Simulation summary

DFT (r2SCAN) gives Ba$_9$H$_4$F$_{14}$ (I4mm, No. 107) a unit cell volume of 1082 Å³ and a number of formula units Z of 2. BEEF-vdW predicts that Pb$_4$B$_2$O$_{10}$S (P2$_1$/c, No. 14) has a conventional cell volume (Z = 4) of 1077 Å³. r²SCAN+rVV10 predicts that Cu$_4$KRbP$_2$ (I$\bar{4}$m2, No. 119) has a unit cell volume of 381.4 Å³ and a number of atoms in the cell of 16. DFT (r2SCAN) gives Sn$_2$ZnNi$_2$ (P$\bar{3}$m1, No. 164) a unit cell volume (Z = 1) of 81.60 Å³.